At the HSE06 level, InBiO2 (P63/mmc) (-2.4% biaxial strain in the (11-20) plane) shows a lowest optical-branch frequency at the BZ center (negative for an imaginary mode) of 32.60 cm^-1.

At the PBEsol level, YP5 (P21/m) (+1.6% uniaxial strain along [010], other dimensions held) shows a lowest optical-branch frequency at the BZ center (negative for an imaginary mode) of 103.1 cm^-1.

At the HSE06 level, SiGeN<sub>2</sub>O (P1, no. 1) (+1.5% biaxial strain in the (001) plane) shows a lowest optical-branch frequency at the BZ center (negative for an imaginary mode) of 151.9 cm^-1.

At the CHGNet 0.3.0 (machine-learned potential) level, HgBe<sub>3</sub>Te<sub>4</sub> (Amm2, no. 38) shows a lowest optical-branch frequency at the BZ center (negative for an imaginary mode) of 38.63 cm^-1.